HSE06 run on Ni3Co (space group P63/mmc) finished: net moment per formula unit = 4.33 μB
r²SCAN+D3(BJ) run on Ta2CrS6 (space group P-31m) finished: net moment per formula unit = 2.00 μB
r²SCAN run on Pd₇Co (space group I4/mmm) finished: net moment per formula unit = 4.42 μB
PBEsol run on SnCa (space group Cmmm) finished: net moment per formula unit = 0.00 μB
r²SCAN run on ZrLu₂O₅ (space group P1) finished: net moment per formula unit = 0.00 μB
r²SCAN+rVV10 run on LaYMgO4 (space group P21/m) finished: net moment per formula unit = 0.00 μB
WC run on FeCo (space group R-3m) finished: net moment per formula unit = 3.63 μB
r²SCAN run on Cu₆KAs₃ (space group Cm) finished: net moment per formula unit = 0.00 μB
r²SCAN+rVV10 run on Ga₂Ir₆B (space group Fm-3m) finished: net moment per formula unit = 0.00 μB
r²SCAN+rVV10 run on ReP₃ (space group Pnma) finished: net moment per formula unit = 0.00 μB
r²SCAN+U run on In₂Mn₄HgTe₄O₂₄ (space group P-1) finished: net moment per formula unit = 0.00 μB
PBEsol run on Ni₃Co₃Fe₂ (space group R-3m) (remark: another spin order may be lower) finished: net moment per formula unit = 12.10 μB